Calculated properties

Ga<sub>2</sub>Al<sub>2</sub>As<sub>3</sub>Sb [C2] | hybrid DFT (HSE06) | d<sub>min</sub>(Sb–first shell): 2.615 Å | maximum first-shell Sb–neighbour separation r<sub>max</sub>: 2.628 Å